Computed values

With r²SCAN, we obtain for YRu2Zn2B (space group P4/mmm) a unit cell volume of 92.40 Å³ and a number of formula units Z of 1. Calculations on Sr3PbTi2O9 (space group P-3m1) with MS-PBEl yield a unit cell volume (Z = 1) of 199.5 Å³. With HSE, we obtain for Hf3AlP (space group Cmcm) a unit cell volume of 396.2 Å³ and a number of atoms in the cell of 20. With PET-OMat-S (machine-learned potential), we obtain for tetragonal Cs₂CoCl₄F₂ (space group I4/mmm) a volume of the unit cell of 512.7 Å³ and a number of formula units Z of 2. Calculations on tetragonal Cs₂RbVOF₅ (space group I4mm) with r²SCAN yield a unit cell volume of 387.3 Å³ and a number of formula units Z of 2. With MS2, we obtain for monoclinic Pt₂Ni₂GeSi₃ (space group Pm) a unit cell volume (8 atoms) of 109.7 Å³. Calculations on hexagonal TiMoN₂ (titanium molybdenum nitride) (space group P6₃/mmc) with GGA-PBEsol yield a unit cell volume of 77.08 Å³, a number of atoms in the cell of 8 and a volume per atom of 9.635 Å³. With rev-vdW-DF2, we obtain for monoclinic HfSSe (space group P2/m) a conventional cell volume (Z = 2) of 140.8 Å³ and a volume per atom of 23.47 Å³. Calculations on tetragonal Ti₃ZrO₈ (titanium zirconium oxide) (space group P4̄2m) with SevenNet-0 (machine-learned potential) yield a cell volume V (12 atoms) of 125.3 Å³. With r²SCAN, we obtain for Ag2InAlO4 (space group C2/m) a unit cell volume of 2053 Å³ and a number of atoms in the cell of 160. Calculations on monoclinic Ga₇AlAs₂Sb₆ (space group Pm) with GGA-PBEsol yield a volume of the conventional unit cell of 434.3 Å³, a number of atoms in the cell of 16 and a volume per atom of 27.14 Å³. With DFT-LDA, we obtain for trigonal NiCu intermetallic (space group P3m1) a unit-cell volume (Z = 2) of 41.85 Å³.